DFT results

Q: What does PBEsol give for Zn4S2SeTe (Pm) (+1.6% uniaxial strain along [100]) (remark: doubtful)?
A: The static dielectric constant is 10.